First-principles data

We ran r2SCAN+rVV10 on RbMgBi in No. 129 and found that its lattice thermal conductivity along the least conductive direction at room temperature (BTE, r2SCAN) is 1.40 W/m-K, its proportion of κL due to wave-like phonon tunnelling at room temperature (Boltzmann equation, r2SCAN) is 2 %, its average phonon broadening relative to mode frequency at room temperature from the BTE with the r2SCAN functional is 1.1 %, its highest-to-lowest directional ratio of lattice thermal conductivity κl at room temperature obtained by solving the BTE with r2SCAN force constants is 3.02, its isotopically pure average lattice thermal conductivity at room temperature (r2SCAN, BTE) is 3.36 W/m-K and its four-phonon contribution to the total scattering rate of heat-carrying phonons at room temperature (BTE, r2SCAN) is 18 %. When layered LiCoO2 in R-3m is calculated with r2SCAN+U, the lattice thermal conductivity along the least conductive direction at room temperature (BTE, r2SCAN) is 8.40 W/m-K, the highest-to-lowest directional ratio of lattice thermal conductivity κl at room temperature obtained by solving the BTE with r2SCAN force constants is 4.91, the mean fractional phonon linewidth ⟨Γ/ω⟩ at room temperature from r²SCAN is 1.4 %, the phonon thermal conductivity κph in the direction where it is highest, from the Boltzmann equation with r2SCAN at room temperature is 41.27 W/m-K, the phonon mean free path at which the normalized cumulative κL reaches 0.5 (BTE with r2SCAN, T = 300 K) is 29.4 nm and the isotopically pure average lattice thermal conductivity at room temperature (r2SCAN, BTE) is 30.75 W/m-K.